DFT-r2SCAN gives interstitial B diffusion in scandium sesquioxide (bixbyite, q=+3) (remark: this method missed its lab check) a migration barrier (in all three dimensions) of 2.23 eV.

DFT-PBEsol predicts that Ti₅NbC₆ in P3̄m1, trigonal ([0001] axis strained uniaxially by +3%) has a density of states within about 0.4 eV of the Fermi level of 0.230 states/eV per atom, an energy relative to the unstrained cell of 12.54 meV/atom and a uniaxial stress, positive in tension of 13.27 GPa.

DFT-PBEsol predicts that Al₂InPAs₂ in I4̄m2, tetragonal (pressure: 1 GPa) has a lowest optical phonon at the zone centre (negative if imaginary) of 60.71 cm⁻¹, a mean lattice thermal conductivity at 300 K of 16.67 W/(m K), a lattice thermal conductivity across the c axis at 300 K of 19.45 W/(m K) and a mean lattice thermal conductivity at 300 K with a single isotope of each element of 16.70 W/(m K).

DFT-r2SCAN gives Zn₂Cu₄VTi in P4/mmm, tetragonal a resistivity times mean free path along worst axis of 25.8 ×10⁻¹⁶ Ω m².